Crystal  Method  Remark  Vibrational entropy at 300 K [k_B per atom]  Zero-point energy [meV/atom]
amorphous Ge45Sb25Te30  r2SCAN+rVV10  a learned potential made the glass  5.23  23.0
Fe₀.₄₈Co₀.₂₂Ni₀.₁₉P₀.₁₁ amorphous alloy  r2SCAN  a learned potential made the glass  3.49  38.2
amorphous Ge30P10S40Se20  r2SCAN+rVV10  a learned potential made the glass  3.93  38.9
a-Hf₀.₅₁Ti₀.₄₉Ox  r2SCAN+rVV10  a learned potential made the glass  2.25  71.5
Co₀.₇₁Ta₀.₁₈Si₀.₁₁ amorphous alloy  r2SCAN  a learned potential made the glass  3.67  36.8
amorphous Zr36Ti27Hf22Y15 oxide  r2SCAN+rVV10  a learned potential made the glass  2.29  68.9
amorphous Si93Ca7 oxynitride with 51% N  r2SCAN+rVV10  a learned potential made the glass  1.44  106
a-Si₀.₇B₀.₂₅Zr₀.₀₅O₁.₈₈  r2SCAN+rVV10  a learned potential made the glass  1.71  109